Computed values

Within PBEsol, LaCuAl [P-6m2] is found to have a unit cell volume (Z = 1) of 65.44 Å³ and a volume per atom of 21.81 Å³.
Within r2SCAN, Ti2BeAlB [Amm2] is found to have a volume of the unit cell (Z = 2) of 121.9 Å³.
Within MACE-MPA-0 (machine-learned potential), TiCo₂Ta [P4/mmm] (remark: not the ground state) is found to have a volume of the conventional unit cell of 55.42 Å³ and a number of atoms in the cell of 4.
Within r2SCAN, Rb₂CaHgF₆ [Fm3̄m] is found to have a volume of the conventional unit cell of 731.6 Å³ and a number of formula units Z of 4.
LaB2 [P6/mmm] was studied in HSE06, where its unit cell volume equals 41.16 Å³ and its number of atoms in the cell equals 3.
1T''-vanadium(IV) telluride was studied in r2SCAN+rVV10, where its volume of the unit cell (18 atoms) equals 469.1 Å³.
Within MACE-MPA-0 (machine-learned potential), NaAlSnO₄ [I4̄] is found to have a unit cell volume (Z = 2) of 227.7 Å³ and a volume per atom of 16.26 Å³.
LiZr₃TaN₆ [Fdd2] was studied in r2SCAN, where its unit-cell volume (88 atoms) equals 1089 Å³.
Within r2SCAN, BaSr₃Ni [Pm3̄m] is found to have a cell volume of 226.3 Å³, a number of formula units Z of 1 and a volume per atom of 45.26 Å³.
Within SevenNet-l3i5 (machine-learned potential), LaCo₂As₂ [I4/mmm] is found to have a cell volume (10 atoms) of 174.1 Å³.
HfPtSi₂ [Pmma] was studied in PBE, where its cell volume V (Z = 2) equals 131.7 Å³.
Within AM05, NbWIr₂ [Pmmm] is found to have a volume of the conventional unit cell of 60.16 Å³ and a number of formula units Z of 1.
W₃MoO₁₂ [I4mm] was studied in PET-OMat-S (machine-learned potential), where its volume of the unit cell equals 458.1 Å³ and its number of formula units Z equals 2.
Cu₄PtAl₅ [P4/mmm] was studied in r2SCAN-L, where its conventional cell volume (10 atoms) equals 133.6 Å³ and its volume per atom equals 13.36 Å³.
Sc₄AsS₃ [I4/mmm] was studied in HSE06, where its cell volume V equals 291.2 Å³ and its number of atoms in the cell equals 16.
yttrium oxide fluoride [P4̄3m] was studied in r2SCAN, where its volume of the conventional unit cell (12 atoms) equals 158.9 Å³.
HgPbSeTe [R3m] was studied in vdW-DF-cx, where its unit-cell volume (hexagonal axes, Z = 3) equals 441.8 Å³.
Within PET-OMAD-S (machine-learned potential), ZrNbB₄ [P6/mmm] is found to have a unit-cell volume of 57.22 Å³, a number of atoms in the cell of 6 and a volume per atom of 9.537 Å³.
Ba2Sr2Bi2S [I4/mmm] was studied in LDA, where its unit cell volume equals 527.1 Å³ and its number of atoms in the cell equals 14.
Within r2SCAN, Y2ZrN3 [I4/mmm] is found to have a unit-cell volume (Z = 2) of 164.0 Å³.
SnCuO2 [P4mm] was studied in optB88-vdW, where its conventional cell volume equals 61.19 Å³ and its number of atoms in the cell equals 4.
Ba₄Mn₂Nb₂O₁₁ [Pm] was studied in r2SCAN+U, where its unit cell volume (19 atoms) equals 292.6 Å³.
Li₂Ca(O₂)₂ [C2/m] was studied in r2SCAN+rVV10, where its unit cell volume equals 142.1 Å³ and its number of formula units Z equals 2.
CoRh₂Au [I4̄m2] was studied in PBEsol, where its conventional cell volume equals 110.0 Å³ and its number of formula units Z equals 2.